DFT results

IrSbSe4 (C2/m), at T = 300 K by r2SCAN+rVV10 => median phonon MFP for thermal transport 68 nm, median vg of heat-carrying phonons 2.4 km/s, median relaxation time τ of the heat carriers 25 ps
Ba2CoSi2O7 (P-421m), at 300 K by r2SCAN+U => median phonon MFP for thermal transport 55 nm, median vg of heat-carrying phonons 2.5 km/s, median relaxation time τ of the heat carriers 22 ps
Zn3Al2SeS5 (R3), at 300 K by r²SCAN => median phonon MFP for thermal transport 220 nm, median vg of heat-carrying phonons 2.7 km/s, median relaxation time τ of the heat carriers 68 ps
potassium bromide (Pm-3m), at T = 300 K by r2SCAN+rVV10 => median phonon MFP for thermal transport 5.9 nm, median vg of heat-carrying phonons 1.9 km/s, median relaxation time τ of the heat carriers 3.1 ps
magnesium ferrite (Cmcm), at T = 300 K by r2SCAN+U => median phonon MFP for thermal transport 15 nm, median vg of heat-carrying phonons 4.3 km/s, median relaxation time τ of the heat carriers 2.8 ps
CrGeNbO6 (P42nm), at T = 600 K by r2SCAN+U => median phonon MFP for thermal transport 15 nm, median vg of heat-carrying phonons 4.1 km/s, median relaxation time τ of the heat carriers 3.3 ps
SnY2Te4 (C2/m), at T = 300 K by r2SCAN+rVV10 => median phonon MFP for thermal transport 17 nm, median vg of heat-carrying phonons 1.6 km/s, median relaxation time τ of the heat carriers 10 ps
AlZr3N (Cmcm), at T = 300 K by r²SCAN => median phonon MFP for thermal transport 71 nm, median vg of heat-carrying phonons 3.4 km/s, median relaxation time τ of the heat carriers 20 ps
Mn3Co2O8 (Pmn21), at T = 300 K by r2SCAN+U => median phonon MFP for thermal transport 80 nm, median vg of heat-carrying phonons 3.9 km/s, median relaxation time τ of the heat carriers 18 ps
ZnMgS2 (Pmc21), at T = 600 K by r²SCAN => median phonon MFP for thermal transport 55 nm, median vg of heat-carrying phonons 2.7 km/s, median relaxation time τ of the heat carriers 19 ps
beta-chromium(III) arsenate, at T = 300 K by r2SCAN+U => median phonon MFP for thermal transport 73 nm, median vg of heat-carrying phonons 3.6 km/s, median relaxation time τ of the heat carriers 17 ps
Ti4Sr2O9F2 (C2/m), at T = 300 K by r²SCAN => median phonon MFP for thermal transport 3.6 nm, median vg of heat-carrying phonons 2.9 km/s, median relaxation time τ of the heat carriers 2.0 ps
InGeS3 (P-31m), at T = 300 K by r2SCAN+rVV10 => median phonon MFP for thermal transport 63 nm, median vg of heat-carrying phonons 2.8 km/s, median relaxation time τ of the heat carriers 19 ps
Sn2ZnBeAs4 (I-42m), at T = 300 K by r²SCAN => median phonon MFP for thermal transport 200 nm, median vg of heat-carrying phonons 2.3 km/s, median relaxation time τ of the heat carriers 68 ps
SmKHP3O10 (P-1), at T = 300 K by r²SCAN => median phonon MFP for thermal transport 23 nm, median vg of heat-carrying phonons 2.5 km/s, median relaxation time τ of the heat carriers 7.6 ps
OsLa6NaI12 (R-3), at T = 300 K by r2SCAN+rVV10 => median phonon MFP for thermal transport 30 nm, median vg of heat-carrying phonons 1.3 km/s, median relaxation time τ of the heat carriers 20 ps